First-principles data

When tetragonal BaTiNiAs₂ (I4̄m2, #119) is calculated with r2SCAN shifted to the HSE06 gap, the RI at 589 nm (polarization ⊥ c) is 3.64 and the real part of the refractive index for E ∥ c at 589 nm is 3.54.

We ran DFT-HSE06 on an Asᵢ center in zinc-blende InAs (F4̄3m, #216) and found that its trap level Et − Ev (+1/0) is 0.43 eV and its trap depth Ec − Et (+1/0) is 0.00 eV.

When monoclinic K₂Tl₂S₃ (C2/m, #12) is calculated with r2SCAN+rVV10, the zz component of the K electric-field-gradient tensor in its principal axis system is 2.98 ×10²¹ V/m², the K-site field-gradient asymmetry parameter is 0.28, the size of the K NMR quadrupolar coupling CQ is 4.35 MHz, the max. NQR freq. (K) is 2.20 MHz, the zz component of the Tl electric-field-gradient tensor in its principal axis system is -22.7 ×10²¹ V/m² and the Tl-site field-gradient asymmetry parameter is 0.01.

When cubic Y₃SnC (Pm3̄m, #221) is calculated with PBEsol+SOC, the unscreened plasma frequency is 3.1 eV, the square root of the mean-square Fermi velocity is 0.45 ×10⁶ m/s, the ħω_ln is 19 meV, the coupling-weighted RMS phonon energy is 28 meV, the λ⟨ω²⟩ is 170 meV² and the phonon energy at which the cumulative electron-phonon coupling λ(ω) reaches half its total is 18 meV.

We ran r2SCAN+rVV10 with HSE06 band edges on Fm-3m Ar(111) on P42/mnm SnO2(100) and found that its valence band offset (Ar relative to SnO₂) is -1.83 eV and its conduction band offset (Ar relative to SnO₂) is 5.72 eV.

We ran DFT-PBEsol on tetragonal ScN (P4₂/mnm, #136) and found that its strong-absorption onset (α = 10 μm⁻¹) is 3.054 eV, its R(589 nm) is 23.32 %, its refractive index n (λ = 589 nm) is 2.868, its absorption index k at 589 nm is 0.000, its refractive index n (λ = 193 nm) is 2.198 and its absorption index k at 193 nm is 1.963. Measurements on ScN (Fm-3m) find a refractive index of 2.46.

We ran r2SCAN+rVV10 on monoclinic C₁₀H₁₆CuIN₄Se₂ (C2/c, #15) and found that its formation energy per atom is -0.08 eV per atom.

We ran r2SCAN+rVV10 on tetragonal KMgSb (P4/nmm, #129) and found that its K 3p electron count per atom (filled states) is 6.0, its band center ε_3p − E_VBM of occupied K states is -14.54 eV, its Sb 5s electron count per atom (filled states) is 1.8, its band center ε_5s − E_VBM of occupied Sb states is -8.42 eV, its Sb 5p electron count per atom (filled states) is 4.9 and its band center ε_5p − E_VBM of occupied Sb states is -1.46 eV.

When a rhombohedral Ti₃N(112̄3) slab (R3̄c, #167) (terminated by 2 Ti over Ti) is calculated with DFT-r2SCAN, the WF is 4.09 eV.

When monoclinic Li₂Al₂SSe₃ (C2, #5) is calculated with DFT-r2SCAN, the effective mass of electrons is 0.41 m₀.

When tetragonal LuY₂Au₆ (I4/mmm, #139) (start: r²SCAN) is calculated with G0W0@r2SCAN, the G0W0 electron lifetime at 2 eV is 14.6 fs, the G0W0 electron inelastic mean free path at 2 eV is 6.2 nm, the τh at 2 eV (G₀W₀) is 10.4 fs, the inelastic scattering length of holes at 2 eV in the G0W0 approximation is 6.3 nm and the G0W0 electron inelastic mean free path at 5 eV is 0.7 nm.

We ran DFT-r2SCAN on monoclinic Fe₂Pt (C2/m, #12) and found that its Fe-site μ_spin magnitude (incl. SOC) is 3.12 Bohr magnetons, its Pt-site μ_spin magnitude (incl. SOC) is 0.39 Bohr magnetons and its total spin magnetization with SOC is 6.38 μB per formula unit.

When positive charge carriers (holes) in monoclinic MgGa₂TeO₆ (C2/c, #15) is calculated with HSE06+SOC, the Seebeck coefficient (1e+18 cm⁻³ doping, 300 K) is 755 uV/K, the Seebeck coefficient (1e+19 cm⁻³ doping, 300 K) is 556 uV/K, the Seebeck coefficient (1e+20 cm⁻³ doping, 300 K) is 359 uV/K and the Seebeck coefficient (1e+21 cm⁻³ doping, 300 K) is 168 uV/K.

When tetragonal Ba₃Fe₄Zn₂As₄P₂ (I4mm, #107) is calculated with DFT-r2SCAN, the site magnetic moment (max.) is 2.90 Bohr magnetons, the volume magnetization μ0M is 0.00 T, the modulus of the electron spin polarization P(EF) is 0.00 % and the energy of the lowest non-ferromagnetic order relative to the ferromagnetic state is -303.5 meV per magnetic atom.

When a Vac_O center in trigonal BaCa₂MgSi₂O₈ (P3̄, #147) (site 6g at 0.12 0.35 0.68, in the growth that favours it most) is calculated with r2SCAN with HSE06 band edges (remark: further charges may be stable), the formation energy at the VBM for charge state +2 is -5.50 eV, the formation energy at the VBM for charge state +1 is -1.83 eV, the formation energy at the VBM for charge state 0 is 1.42 eV, the formation energy at the VBM for charge state -1 is 8.04 eV and the formation energy at the VBM for charge state -2 is 14.69 eV.

When CoRhTiSe4 (Cm) is calculated with DFT-r2SCAN (remark: without LO-TO splitting), the highest Γ-point phonon frequency is 321 cm⁻¹.